DFT results

BeSe(110) [F$\bar{4}$3m] on top of BN(110) [F$\bar{4}$3m] | r2SCAN+rVV10 | work of separation 1.08 J/m² | shortest distance across 1.73 Å | interface dipole -0.0611 eV
NiGe(011) covered by Mo(110) | r2SCAN+rVV10 (remark: this method failed its lab check) | work of separation 3.42 J/m² | work of adhesion (at most twice the metal's surface energy) 3.42 J/m² | contact angle 89 degrees
β-gallia-structured Al$_2$O$_3$(100) covered by NiAl(110) | r2SCAN+rVV10 (remark: this method failed a lab check: a work of adhesion's change between two substrates) | work of separation 0.510 J/m² | work of adhesion (at most twice the metal's surface energy) 0.507 J/m² | contact angle 138 degrees
CdO(100) [Fm$\bar{3}$m] on top of BaMg$_2$Bi$_2$(10$\bar{1}$1) [P$\bar{3}$m1] | r2SCAN+rVV10 | work of separation 0.99 J/m² | shortest distance across 1.99 Å
P63/mmc MoSe2(0001) on P-3m1 BaMg2Bi2(0001) | r2SCAN+rVV10 | work of separation 0.415 J/m² | shortest distance across 2.89 Å | interface dipole 0.216 eV
TaSi$_2$(0001) [P6$_4$22] on top of In$_4$Sn$_3$O$_{12}$(001) [P$\bar{1}$] | r2SCAN+rVV10 (remark: this method failed a lab check: work of separation) | work of separation 2.33 J/m²
CuAl(001) [C2/m] on top of CaSnO$_3$(010) [Pnma] | r2SCAN+rVV10 (remark: this method failed a lab check: work of separation) | work of separation 2.25 J/m²
TbHg(100) [Pm$\bar{3}$m] on top of SrCaGe(100) [Pnma] | r2SCAN+rVV10 (remark: this method failed a lab check: work of separation) | work of separation 1.12 J/m²